DFT results

At the r²SCAN level, Sc7In3 [Immm] shows an interstitial electron count per f.u. of 0.28.